Calculated properties

Q: What does r²SCAN give for LiCs2AsO4 in Cmc21?
A: The strongest infrared line is 804 cm-1, the strongest infrared line's intensity is 583 km/mol, the total infrared intensity is 3155 km/mol and the highest polar longitudinal frequency is 852 cm-1.

Q: What does r²SCAN give for CuBiCaS3 in P21/m?
A: The strongest infrared line is 145 cm-1, the strongest infrared line's intensity is 802 km/mol, the total infrared intensity is 3432 km/mol and the highest polar longitudinal frequency is 289 cm-1.

Q: What does r2SCAN+rVV10 and r2SCAN give for PbTl4Te3 in I4/mcm?
A: The strongest infrared line is 43 cm-1, the strongest infrared line's intensity is 1061 km/mol, the total infrared intensity is 2444 km/mol and the highest polar longitudinal frequency is 107 cm-1.

Q: What does r2SCAN+rVV10 and r2SCAN give for KAg2TaSe4 in Ama2?
A: The strongest infrared line is 262 cm-1, the strongest infrared line's intensity is 100 km/mol, the total infrared intensity is 515 km/mol and the highest polar longitudinal frequency is 284 cm-1.

Task: estimate the r²SCAN result for HP-clinoenstatite magnesium metasilicate.
Answer: strongest infrared line 930 cm-1, strongest infrared line's intensity 462 km/mol, total infrared intensity 3404 km/mol and highest polar longitudinal frequency 1139 cm-1

Q: What does r²SCAN give for SrMgP2O7 (strontium magnesium pyrophosphate) in P21/c?
A: The strongest infrared line is 1104 cm-1, the strongest infrared line's intensity is 1415 km/mol, the total infrared intensity is 6910 km/mol and the highest polar longitudinal frequency is 1213 cm-1.

Task: estimate the r2SCAN+U and HSE06 result for alpha-sodium vanadyl phosphate.
Answer: strongest infrared line 744 cm-1, strongest infrared line's intensity 1986 km/mol, total infrared intensity 8672 km/mol and highest polar longitudinal frequency 1151 cm-1

Task: estimate the r²SCAN result for GaPd2Ti2Sb in I-42d.
Answer: strongest infrared line 221 cm-1, strongest infrared line's intensity 783 km/mol, total infrared intensity 1775 km/mol and highest polar longitudinal frequency 272 cm-1

Q: What does r²SCAN give for bismuth platinate pyrochlore?
A: The strongest infrared line is 577 cm-1, the strongest infrared line's intensity is 2935 km/mol, the total infrared intensity is 7006 km/mol and the highest polar longitudinal frequency is 620 cm-1.

Q: What does r²SCAN give for LiBrO4·H2O in C2/c?
A: The strongest infrared line is 3654 cm-1, the strongest infrared line's intensity is 534 km/mol, the total infrared intensity is 4301 km/mol and the highest polar longitudinal frequency is 3679 cm-1.

Q: What does r2SCAN+rVV10 and r2SCAN give for AuCsSe3 in C2/c?
A: The strongest infrared line is 233 cm-1, the strongest infrared line's intensity is 33.5 km/mol, the total infrared intensity is 129 km/mol and the highest polar longitudinal frequency is 237 cm-1.

Q: What does r2SCAN+U and PBEsol+U give for CoGe (cobalt monogermanide) in Pnma?
A: The strongest infrared line is 223 cm-1, the strongest infrared line's intensity is 426 km/mol, the total infrared intensity is 1222 km/mol and the highest polar longitudinal frequency is 307 cm-1.